crystal & symmetry & method & frequency of the lowest Γ-point optical mode (negative values denote imaginary frequencies) [cm^-1] \\
\hline
SbGaO2S & P4mm & MACE-MPA-0 (machine-learned potential) & -47.91 \\